{"compound": "AlIn5N6", "space_group": "P31m", "method": "GFN1-xTB (tight binding)", "cell volume V (Z = 1) [Å³]": 197.7, "volume per atom [Å³]": 16.48}
{"compound": "TiSi5C6", "space_group": "P3m1", "method": "r²SCAN+D3(BJ)", "unit cell volume [Å³]": 128.1, "number of formula units Z": 1}
{"compound": "ScInO3", "space_group": "C2/m", "method": "PBE", "conventional cell volume (20 atoms) [Å³]": 261.2}
{"compound": "SrHg2O2", "space_group": "C2/m", "method": "r²SCAN+rVV10", "volume of the unit cell [Å³]": 195.4, "number of atoms in the cell": 10}
{"compound": "SiO2", "space_group": "P6_222", "method": "RPBE", "unit-cell volume (9 atoms) [Å³]": 127.6, "volume per atom [Å³]": 14.17}
{"compound": "In3GaO6", "space_group": "Pna21", "method": "r2SCAN", "volume of the unit cell [Å³]": 509.2, "number of formula units Z": 4}
{"compound": "BiSr2NaTe", "space_group": "P4/nmm", "method": "r²SCAN+rVV10", "unit cell volume [Å³]": 349.3, "number of atoms in the cell": 10}
{"compound": "ReGdCaO6", "space_group": "C222", "method": "r2SCAN", "volume of the conventional unit cell (36 atoms) [Å³]": 521.6}
{"compound": "Mn3Al2B2", "space_group": "Cmmm", "method": "r2SCAN", "conventional cell volume [Å³]": 153.3, "number of atoms in the cell": 14}
{"compound": "2H-GaAgO2", "method": "r2SCAN", "cell volume [Å³]": 95.76, "number of atoms in the cell": 8}
{"compound": "Rh5Hf", "space_group": "Cmmm", "method": "MACE-MPA-0 (machine-learned potential)", "conventional cell volume [Å³]": 179.2, "number of atoms in the cell": 12}
{"compound": "FrAu2CuSe2", "space_group": "C2/m", "method": "PBEsol", "cell volume (12 atoms) [Å³]": 368.6, "volume per atom [Å³]": 30.72}
{"compound": "Ir2La2Ca", "space_group": "P4/mbm", "method": "r2SCAN", "cell volume V [Å³]": 251.9, "number of atoms in the cell": 10, "volume per atom [Å³]": 25.19}
{"compound": "FrCuThTe3", "space_group": "Cmcm", "method": "r²SCAN+rVV10", "conventional cell volume (Z = 4) [Å³]": 883.7, "volume per atom [Å³]": 36.82}
{"compound": "CrTiB3", "space_group": "Cmcm", "method": "SevenNet-0 (machine-learned potential)", "unit cell volume (Z = 4) [Å³]": 173.0, "volume per atom [Å³]": 8.650}
{"compound": "MnPd5", "space_group": "Cmmm", "method": "HSE06", "cell volume [Å³]": 180.4, "number of formula units Z": 2}
{"compound": "MoW3S6Te2", "space_group": "Pm", "method": "PET-OMAD-S+D3(BJ) (machine-learned potential)", "volume of the unit cell [Å³]": 219.7, "number of atoms in the cell": 12, "volume per atom [Å³]": 18.31}
{"compound": "PtTiSe4", "space_group": "P2/m", "method": "LDA", "unit-cell volume [Å³]": 122.8, "number of atoms in the cell": 6}
{"compound": "h-BN", "space_group": "P6_3/mmc", "method": "LDA", "unit-cell volume [Å³]": 35.02, "number of formula units Z": 2}
{"compound": "BaPb2As2", "space_group": "R-3m", "method": "r²SCAN+rVV10", "cell volume V (hexagonal axes) [Å³]": 474.6, "number of atoms in the cell": 15}
{"compound": "GaNH3F3", "space_group": "Aem2", "method": "r²SCAN+rVV10", "unit-cell volume [Å³]": 281.3, "number of atoms in the cell": 32}
{"compound": "GaNa4I2Cl3", "space_group": "Cm", "method": "PBEsol", "volume of the conventional unit cell [Å³]": 537.9, "number of formula units Z": 2, "volume per atom [Å³]": 26.89}
{"compound": "ZrNF", "space_group": "F-43m", "method": "SevenNet-0+D3(BJ) (machine-learned potential)", "unit-cell volume [Å³]": 140.5, "number of atoms in the cell": 12}
{"compound": "HfZnN2", "space_group": "P3m1", "method": "r²SCAN+rVV10", "volume of the conventional unit cell [Å³]": 47.82, "number of atoms in the cell": 4}
{"compound": "K2TaSbO6", "space_group": "Fm-3m", "method": "HSE06", "volume of the unit cell (40 atoms) [Å³]": 499.6}
{"compound": "Mo2C", "space_group": "P-31m", "method": "PBEsol", "unit-cell volume (Z = 3) [Å³]": 110.0}
{"compound": "BiInNb3", "space_group": "I4mm", "method": "r²SCAN+rVV10", "conventional cell volume [Å³]": 222.5, "number of formula units Z": 2}
{"compound": "simple cubic Sn", "method": "PBEsol", "unit cell volume (1 atom) [Å³]": 27.72}
{"compound": "TlCuPb2O5", "space_group": "P4/mmm", "method": "PBE", "unit cell volume [Å³]": 129.6, "number of atoms in the cell": 9}
{"compound": "ThTeF2", "space_group": "Pmmn", "method": "SevenNet-l3i5 (machine-learned potential)", "remark": "doubtful: it relaxed to a cell whose proportions differ from the given one's by over 8%", "volume of the unit cell (8 atoms) [Å³]": 158.5}
{"compound": "Al2CuRu3", "space_group": "P3m1", "method": "mBEEF", "volume of the unit cell (Z = 1) [Å³]": 79.97}
{"compound": "Nb2SrAs2", "space_group": "I4/mmm", "method": "r2SCAN", "unit cell volume (Z = 2) [Å³]": 221.8}